{"compound": "orthorhombic CoScZr₂", "space_group": "Pnma, No. 62", "method": "DFT-PBEsol", "unit cell volume (Z = 4) [Å³]": 311.2, "volume per atom [Å³]": 19.45}
{"compound": "Mg2Ge3O8", "space_group": "C2/m", "method": "DFT-r2SCAN", "volume of the unit cell (26 atoms) [Å³]": 268.7}
{"compound": "rhombohedral C₂TiW", "space_group": "R3m, No. 160", "method": "DFT-r2SCAN", "volume of the unit cell (hexagonal axes, Z = 15) [Å³]": 610.8}
{"compound": "Li8B2O7", "space_group": "P2", "method": "DFT-r2SCAN", "unit cell volume (17 atoms) [Å³]": 158.9, "volume per atom [Å³]": 9.350}